| compound | space group | method | ε_2 at 0.5 eV excluding the intraband (Drude) term | ε_2 at 0.75 eV excluding the intraband (Drude) term | ε_2 at 1 eV excluding the intraband (Drude) term | ε_2 at 1.25 eV excluding the intraband (Drude) term | ε_2 at 1.5 eV excluding the intraband (Drude) term | ε_2 at 2 eV excluding the intraband (Drude) term |
|---|---|---|---|---|---|---|---|---|
| N₄ScTiZr₂ | P2/m | r2SCAN | 50 | 16 | 6.9 | 3.8 | 2.6 | 1.6 |